Computed values

Task: estimate the DFT-PBEsol result for VZrCN (R-3m) (on the lattice of VTiCN).
Answer: mean distance to the nearest neighbour 2.063 Å and mean distance from the Zr site to its 6 nearest neighbours 2.168 Å

Q: What does DFT-r2SCAN give for Sc2IrNi2Pt (C2/c) (+1.12% shear strain between [001] and [010])?
A: The mean distance to the nearest neighbour is 2.584 Å, the shortest distance from Ni to its first shell of neighbours is 2.378 Å and the longest distance from Ni to its first shell of neighbours is 3.053 Å.

Q: What does r2SCAN+rVV10 give for GeS3 (P2_1/m) (on the lattice of GeSe3)?
A: The mean distance to the nearest neighbour is 2.162 Å and the mean distance from the S site to its first shell of neighbours is 2.408 Å.

Q: What does DFT-HSE06 give for ordered CoPSe0.75S0.25 (R3) (on the lattice of Rh4P4Se3S)?
A: The mean distance to the nearest neighbour is 2.298 Å and the mean distance from the Co site to its 6 nearest neighbours is 2.404 Å.